Calculated properties

DFT-r2SCAN predicts that MgMnO4 [#2] has a cell volume V (Z = 2) of 142.1 Å³.

DFT-PBEsol predicts that Mg6NbPb3Zr2 [#12] has a unit cell volume (24 atoms) of 505.1 Å³.

DFT-r2SCAN gives barium molybdate (BaMoO4) [#143] a unit cell volume of 126.8 Å³ and a number of formula units Z of 1.

DFT-PBEsol gives O6Sr2TiZr [#225] a cell volume V (40 atoms) of 515.4 Å³.

DFT-r2SCAN predicts that Nd3Au3Sb4 [I-43d] has a volume of the unit cell of 1024 Å³ and a number of formula units Z of 4.

r2SCAN+rVV10 predicts that AuSbTe [#15] has a unit cell volume (24 atoms) of 652.3 Å³ and a volume per atom of 27.18 Å³.

DFT-r2SCAN gives Si3Sn [#115] a conventional cell volume of 93.71 Å³ and a number of formula units Z of 1.

r2SCAN+rVV10 predicts that CdIn3SbTe4 [#205] has a unit cell volume (72 atoms) of 2426 Å³.

DFT-PBE gives Ag4Fe2GaSi [#166] a unit cell volume (hexagonal axes) of 381.5 Å³ and a number of formula units Z of 3.

PET-OMat-S (machine-learned potential) predicts that AlAsPSb [#31] has a cell volume of 207.9 Å³ and a number of atoms in the cell of 8.

MACE-MPA-0 (machine-learned potential) predicts that In3N2P [#44] has a cell volume (12 atoms) of 225.0 Å³.

DFT-r2SCAN predicts that CoMnFeCrN4 [I-4] has a unit cell volume (16 atoms) of 170.6 Å³.

DFT (LDA) predicts that La3SbBiAs [C2/c] has a conventional cell volume of 763.0 Å³, a number of formula units Z of 4 and a volume per atom of 31.79 Å³.

DFT-PBEsol predicts that AlErNi [#189] has a unit cell volume of 155.1 Å³ and a number of atoms in the cell of 9.

PBE+U predicts that Co2K3Nb3O12 [#189] has a volume of the conventional unit cell of 317.0 Å³, a number of atoms in the cell of 20 and a volume per atom of 15.85 Å³.

PET-MAD-S 1.6 (machine-learned potential) predicts that cadmium(II) sulfide (CdS) [#186] has a cell volume V of 202.8 Å³ and a number of atoms in the cell of 8.